Simulation summary

compound	space group	case	functional	magnetization M [μB/atom]
MnZnMo₂O₈	P2	1/1 superlattice	AK13	0.42